Computed values

formula, symmetry, functional, remark, result
TaWAu8, Cmmm, rev-vdW-DF2, -, electronic DOS in a window of about ±0.2 eV centered on the Fermi energy 0.444 states/eV per atom
Hf2PdZn, P4/mmm, DFT-r2SCAN, "metallic, and in good metals electrons carry most of the heat", B/G 3.60; speed of sound (longitudinal) 3.98 km s⁻¹; v_t 1.79 km s⁻¹; v_m 2.02 km s⁻¹; Debye temperature θ_D 230 K; minimum lattice thermal conductivity 0.62 W/(m·K)